Computed values

We ran r2SCAN+U on Mg$_5$VO$_6$ in No. 12 (at a temperature of 600 K) and found that its lattice thermal conductivity (a) is 14 W/(m K), its lattice thermal conductivity (b) is 13 W/(m K) and its lattice thermal conductivity (c) is 14 W/(m K).
We ran r2SCAN+U on MnSO$_4$ (manganese(II) sulfate) in No. 31 (at a temperature of 300 K) and found that its lattice thermal conductivity (a) is 2.9 W/(m K), its lattice thermal conductivity (b) is 2.6 W/(m K) and its lattice thermal conductivity (c) is 3.0 W/(m K).
We ran r2SCAN meta-GGA on ordered CuSiAs1.5P0.5 in C2 (T = 300 K) (remark: metallic, and in good metals electrons carry most of the heat; the lattice part leaves out scattering by electrons, so may be too high) and found that its lattice thermal conductivity is 10 W/(m K), its isotopically pure lattice thermal conductivity is 10 W/(m K), its lattice thermal conductivity in 100 nm grains is 5.1 W/(m K), its lattice thermal diffusivity is 5.3 mm²/s, its isochoric heat capacity is 1.89 MJ/(m³ K) and its heat capacity weighted anharmonic linewidth percent of frequency is 0.96.
When YS$_2$ (yttrium disulfide) in No. 14 (at a temperature of 300 K) is calculated with r2SCAN meta-GGA, the lattice thermal conductivity is 2.9 W/(m K), the isotopically pure lattice thermal conductivity is 2.9 W/(m K), the lattice thermal conductivity in 100 nm grains is 2.3 W/(m K), the lattice thermal diffusivity is 1.5 mm²/s, the isochoric heat capacity is 1.87 MJ/(m³ K) and the heat capacity weighted anharmonic linewidth percent of frequency is 1.8.
When wurtzstannite CZGS (at a temperature of 300 K) is calculated with r2SCAN meta-GGA, the lattice thermal conductivity (a) is 9.0 W/(m K), the lattice thermal conductivity (b) is 7.6 W/(m K) and the lattice thermal conductivity (c) is 9.3 W/(m K).
When Th$_2$PON in No. 156 (at a temperature of 600 K) is calculated with r2SCAN meta-GGA, the lattice thermal conductivity (a) is 7.0 W/(m K), the lattice thermal conductivity (b) is 7.0 W/(m K) and the lattice thermal conductivity (c) is 5.9 W/(m K).
When Nb$_2$Co$_2$GaBi in No. 122 (at a temperature of 600 K) is calculated with r2SCAN meta-GGA, the lattice thermal conductivity is 6.0 W/(m K), the isotopically pure lattice thermal conductivity is 6.0 W/(m K), the lattice thermal conductivity in 100 nm grains is 4.3 W/(m K), the lattice thermal diffusivity is 2.5 mm²/s, the isochoric heat capacity is 2.40 MJ/(m³ K) and the heat capacity weighted anharmonic linewidth percent of frequency is 1.2.
We ran r2SCAN meta-GGA on CN in No. 58 (at a temperature of 300 K) and found that its lattice thermal conductivity (a) is 360 W/(m K), its lattice thermal conductivity (b) is 310 W/(m K) and its lattice thermal conductivity (c) is 770 W/(m K).
When Ca$_2$HfO$_4$ in No. 61 (at a temperature of 300 K) is calculated with r2SCAN meta-GGA, the lattice thermal conductivity (a) is 5.5 W/(m K), the lattice thermal conductivity (b) is 5.1 W/(m K) and the lattice thermal conductivity (c) is 4.7 W/(m K).
We ran r2SCAN+rVV10 on AgMgGaTe3 in Cm (at 300 K) and found that its lattice thermal conductivity (a) is 1.7 W/(m K), its lattice thermal conductivity (b) is 2.5 W/(m K) and its lattice thermal conductivity (c) is 1.7 W/(m K).
We ran r2SCAN meta-GGA on λ-praseodymium borate (at a temperature of 600 K) and found that its lattice thermal conductivity (a) is 2.4 W/(m K), its lattice thermal conductivity (b) is 2.3 W/(m K) and its lattice thermal conductivity (c) is 2.4 W/(m K).
When Ba2Si5N8 in Pmn21 (at 600 K) is calculated with r2SCAN meta-GGA, the lattice thermal conductivity (a) is 5.7 W/(m K), the lattice thermal conductivity (b) is 4.1 W/(m K) and the lattice thermal conductivity (c) is 5.5 W/(m K).